Calculated properties

Formula & Space group & Functional & Bulk modulus [GPa] \\
\hline
Mg$_6$Bi$_2$PN & Fm$\bar{3}$m & r2SCAN & 65 \\
MgZn$_2$Al$_3$ & Immm & r2SCAN & 73 \\